With r²SCAN, we obtain for orthorhombic CeNb₃O₉ (cerium niobium oxide) (Pna2₁, #33) (remark: the magnetic order is undecided) a net magnetic moment of 0.98 μB per formula unit. With r²SCAN, we obtain for monoclinic Mn₃NbP₄O₁₆ (Pm, #6) (remark: another spin order may be lower) a total magnetic moment of 13.99 μB/formula unit. Calculations on cubic CuCr₅Se₈ (copper chromium selenide) (F4̄3m, #216) with WC yield a magnetic moment per formula unit of 15.00 μB. With r²SCAN, we obtain for tetragonal Zr₂MnGa₂ intermetallic (P4/mbm, #127) a total spin moment of 0.00 μB/formula unit. Calculations on hexagonal La₃Th₄Pt₃ intermetallic (P6₃mc, #186) with r²SCAN yield a magnetic moment per formula unit of 0.00 μB. Calculations on orthorhombic AgRuO₅P (P2₁2₁2₁, #19) with HSE06+D3 yield a total spin moment of 0.00 μB per formula unit. With r2SCAN+rVV10, we obtain for tetragonal HgNiSe₂ (mercury nickel selenide) (I4/mcm, #140) a total magnetic moment of 0.00 μB/formula unit. Calculations on monoclinic MnRh₂Ni₆ intermetallic (C2/m, #12) with BLYP yield a total magnetic moment per formula unit of 6.26 μB. With PBEsol, we obtain for Ta2CdC (P-3m1) a total spin moment of 0.00 μB per formula unit. With r2SCAN+rVV10, we obtain for Pt3Te2 (R32) a magnetic moment of 0.00 μB/formula unit. With r2SCAN+U, we obtain for orthorhombic LiNi₃O₄ (lithium nickel oxide) (Cmmm, #65) (remark: the magnetic order is undecided) a total spin moment of 1.00 μB per formula unit. With r2SCAN0, we obtain for T′-CuNd₂O₄ (remark: in its own antiferromagnetic order; 4f moments left out) a net magnetic moment of 0.00 μB/formula unit. Calculations on triclinic Li₄Ti₃V₅O₁₆ (lithium titanium vanadium oxide) (P1, #1) with r2SCAN+U yield a magnetic moment of 9.00 μB per formula unit. With r2SCAN+rVV10, we obtain for tetragonal ScTiSn intermetallic (P4/nmm, #129) a magnetic moment of 0.00 μB/formula unit. With r2SCAN+U+rVV10, we obtain for monoclinic VSbO₄Se (P2₁, #4) (remark: the magnetic order is undecided) a magnetic moment per formula unit of 0.00 μB. Calculations on Cu2RhTiO6 (P-1) with r²SCAN (remark: the magnetic order is undecided) yield a net moment of 0.00 μB/formula unit.